Task: estimate the r2SCAN result for Ti₃NbPdPt [I4/mmm, #139].
Answer: unit cell volume 386.4 Å³ and number of atoms in the cell 24

Task: estimate the PET-OMAD-S (machine-learned potential) result for Cd₄P₂Se [P6̄m2, #187].
Answer: unit cell volume (Z = 1) 188.7 Å³

Q: What does r2SCAN give for VRh₂Pt [P4/mmm, #123]?
A: The unit cell volume is 55.40 Å³, the number of formula units Z is 1 and the volume per atom is 13.85 Å³.

Task: estimate the optB88-vdW result for barium nickelate [P6₃mc, #186] (remark: doubtful).
Answer: unit cell volume 133.6 Å³ and number of atoms in the cell 10

Task: estimate the r2SCAN result for W₂Mo₈AlNi [P1̄, #2].
Answer: unit cell volume (Z = 1) 182.9 Å³

Q: What does r2SCAN give for chalcopyrite magnesium silicon arsenide?
A: The unit cell volume is 374.2 Å³ and the number of atoms in the cell is 16.

Task: estimate the r2SCAN result for GaHf₃N₂ [P6₃/mmc, #194].
Answer: unit cell volume (12 atoms) 168.7 Å³

Task: estimate the r2SCAN+rVV10 result for Sn₄As₂Se [R3m, #160].
Answer: unit cell volume (hexagonal axes) 544.9 Å³, number of formula units Z 3 and volume per atom 25.95 Å³

Q: What does MACE-MPA-0 (machine-learned potential) give for Mg₆In₂N [P4/mmm, #123]?
A: The unit cell volume (Z = 1) is 173.1 Å³ and the volume per atom is 19.24 Å³.

Q: What does r2SCAN+rVV10 give for Hg₇Cd₂₄RuTe₃₂ [P4̄3m, #215]?
A: The unit cell volume is 2206 Å³ and the number of atoms in the cell is 64.

Task: estimate the MACE-MPA-0 (machine-learned potential) result for Si₃C₅ [P4̄3m, #215].
Answer: unit cell volume (Z = 1) 75.49 Å³

Q: What does PBEsol give for Al₃Ga₂As₅ [Imm2, #44]?
A: The unit cell volume is 455.6 Å³ and the number of formula units Z is 2.

Task: estimate the mBEEF result for Cs₆OSe₂ [P3̄m1, #164].
Answer: unit cell volume 366.2 Å³ and number of atoms in the cell 9

Q: What does RPBE give for BaC₈ [Fddd, #70]?
A: The unit cell volume (72 atoms) is 929.1 Å³ and the volume per atom is 12.90 Å³.

Task: estimate the HSE06 result for CaNiAgSi₂ [F222, #22].
Answer: unit cell volume (Z = 4) 342.6 Å³

Q: What does BEEF-vdW give for CdCl2-type nickel iodide [R3̄m, #166]?
A: The unit cell volume (hexagonal axes) is 292.2 Å³ and the number of atoms in the cell is 9.

Q: What does PBE give for Cu₄OS [P4̄3m, #215]?
A: The unit cell volume (Z = 1) is 98.05 Å³.

Task: estimate the WC result for GeSi₅C₆ [P31m, #157].
Answer: unit cell volume (12 atoms) 127.9 Å³

Task: estimate the r2SCAN+U result for Sr₂CoTaO₆ [C2/m, #12].
Answer: unit cell volume (20 atoms) 234.8 Å³ and volume per atom 11.74 Å³

Task: estimate the r2SCAN result for In₂Ga₅AlP₈ [P3m1, #156].
Answer: unit cell volume 346.0 Å³ and number of formula units Z 1

Task: estimate the r2SCAN result for SnSiO₄ [Pmn2₁, #31].
Answer: unit cell volume 118.7 Å³, number of formula units Z 2 and volume per atom 9.890 Å³

Task: estimate the r2SCAN+U result for CoMoF₆ [R3̄, #148].
Answer: unit cell volume (hexagonal axes, 24 atoms) 319.9 Å³

Task: estimate the PBE result for ordered Hf₀.₂₅Zr₀.₇₅O₂ [Immm, #71].
Answer: unit cell volume (24 atoms) 312.3 Å³

Task: estimate the LDA result for YAlO3 [Pnma].
Answer: unit cell volume (20 atoms) 196.8 Å³

Task: estimate the r2SCAN+rVV10 result for BaPbBiSb [Pmmm, #47].
Answer: unit cell volume (Z = 1) 129.6 Å³

Task: estimate the PBEsol result for ordered ZnS₀.₂₅Te₀.₇₅ [C2/m, #12].
Answer: unit cell volume 336.9 Å³, number of atoms in the cell 16 and volume per atom 21.06 Å³

Task: estimate the r2SCAN+rVV10 result for C15H11F2NO [P-1].
Answer: unit cell volume (60 atoms) 565.2 Å³ and volume per atom 9.420 Å³

Q: What does PET-OMat-S (machine-learned potential) give for LaAlGe [I41md]?
A: The unit cell volume is 284.0 Å³ and the number of formula units Z is 4.

Task: estimate the PBEsol result for Pd₄Se₃O [I4̄2m, #121].
Answer: unit cell volume (Z = 2) 294.4 Å³

Task: estimate the PET-OMat-S (machine-learned potential) result for NiZrGeAs [P4/nmm, #129].
Answer: unit cell volume (8 atoms) 130.1 Å³

Task: estimate the r2SCAN+U result for scheelite-type yttrium chromate(V).
Answer: unit cell volume 281.5 Å³ and number of atoms in the cell 24

Task: estimate the r2SCAN result for YAuAgGa [Imm2, #44].
Answer: unit cell volume 156.4 Å³ and number of atoms in the cell 8